Simulation summary

Ta₄TiCN₄ (space group P3m1) was studied in r2SCAN, where its conventional cell volume (10 atoms) equals 107.5 Å³.
Pr₂CrO₆ (space group C2/c) was studied in r2SCAN, where its unit cell volume equals 498.2 Å³ and its number of atoms in the cell equals 36.
Co₄ZnSi₃ (space group R3) was studied in r2SCAN, where its volume of the unit cell (hexagonal axes) equals 263.3 Å³ and its number of formula units Z equals 3.
Within PET-OMAD-S (machine-learned potential), zinc-blende GaAs (space group F-43m) is found to have a cell volume of 181.7 Å³, a number of atoms in the cell of 8 and a volume per atom of 22.71 Å³.
Within PBEsol, Zr₄Ti₃VAs₄ (space group C2/m) is found to have a cell volume V (24 atoms) of 406.4 Å³.
Within PBEsol, RbKMoCl4Br2 (space group C2) is found to have a volume of the conventional unit cell of 502.5 Å³ and a number of atoms in the cell of 18.
Within r2SCAN+U, Na₂MgMnO₄ (space group P2/m) is found to have a cell volume (Z = 1) of 80.80 Å³.
Within r2SCAN+rVV10, Hf₃MoN₄ (space group Pmm2) is found to have a unit cell volume of 88.44 Å³ and a number of atoms in the cell of 8.
Within PBEsol, SrCo₂P₂ (space group P3₂21) is found to have a cell volume (15 atoms) of 235.4 Å³ and a volume per atom of 15.69 Å³.
Within LDA, Y₃O₂ (space group R3̄m) is found to have a unit-cell volume (hexagonal axes, Z = 3) of 251.7 Å³ and a volume per atom of 16.78 Å³.
Within r2SCAN, YFe8Co4 (space group I4/mmm) is found to have a unit cell volume (26 atoms) of 335.4 Å³.
Within PET-OMat-S (machine-learned potential), Zr₅CrN₆ (space group Pmmm) is found to have a volume of the conventional unit cell (Z = 1) of 140.2 Å³.
Within r2SCAN+rVV10, AgCuIn₂Te₂Se₂ (space group C2) is found to have a unit cell volume (Z = 2) of 457.9 Å³.
Ti2PdSi2 (space group Immm) was studied in r2SCAN+SOC, where its cell volume (10 atoms) equals 149.2 Å³.
Within HSE06+D3, Sb₂S₃ (space group Pnma) is found to have a cell volume V (20 atoms) of 459.4 Å³ and a volume per atom of 22.97 Å³.
SnSi₅ (space group Imm2) was studied in PBEsol, where its volume of the unit cell equals 264.9 Å³, its number of formula units Z equals 2 and its volume per atom equals 22.07 Å³.
Fe5Co2Sn (space group I4/mmm) was studied in r2SCAN, where its volume of the unit cell (16 atoms) equals 203.5 Å³.
RbTlAu₂I₄ (space group I222) was studied in HSE06, where its cell volume V equals 699.9 Å³ and its number of formula units Z equals 2.
Within LDA, ordered HgS₀.₈Se₀.₂ (space group I4̄m2) is found to have a unit cell volume (20 atoms) of 510.2 Å³.
Within r2SCAN+rVV10, NaTlO (space group I4/m) is found to have a unit cell volume (24 atoms) of 487.4 Å³.
Ba₂SrPbTe₄ (space group P2/m) was studied in N12, where its volume of the unit cell equals 311.7 Å³, its number of formula units Z equals 1 and its volume per atom equals 38.96 Å³.
K3HgNp2O9 (space group P-3m1) was studied in r2SCAN, where its conventional cell volume equals 233.8 Å³, its number of atoms in the cell equals 15 and its volume per atom equals 15.59 Å³.
Mo₂NiRh (space group Pmmn) was studied in r2SCAN, where its conventional cell volume equals 109.6 Å³ and its number of atoms in the cell equals 8.
Ba2PbF6 (space group Immm) was studied in SOGGA, where its unit cell volume equals 330.8 Å³ and its number of formula units Z equals 2.
Rh₄NiCu₅ (space group P3m1) was studied in r2SCAN, where its cell volume V equals 125.5 Å³ and its number of formula units Z equals 1.
Within EAM (force field), FeCo6NiPd (space group Cm) is found to have a unit cell volume of 209.9 Å³ and a number of atoms in the cell of 18.
ordered ReS₁.₅Te₀.₅ (space group P3m1) was studied in PBE+D3(BJ), where its volume of the conventional unit cell equals 111.1 Å³ and its number of atoms in the cell equals 6.
ZrNiAuSi₂ (space group I4̄m2) was studied in TM, where its volume of the conventional unit cell (10 atoms) equals 150.4 Å³ and its volume per atom equals 15.04 Å³.
Within r2SCAN+U, Rb₂Mn₂HF₅ (space group Cm) is found to have a cell volume V of 601.2 Å³ and a number of formula units Z of 4.
Zr₈Co₂NiPd (space group P422) was studied in PBEsol, where its volume of the unit cell equals 217.1 Å³ and its number of atoms in the cell equals 12.
Within r2SCAN, Y₃Pd₄Cu₄Sb₄ (space group P4̄3m) is found to have a cell volume of 288.8 Å³ and a number of atoms in the cell of 15.
Sr₄AsTe₂Br (space group I4/mmm) was studied in r2SCAN+rVV10, where its cell volume (Z = 2) equals 558.1 Å³.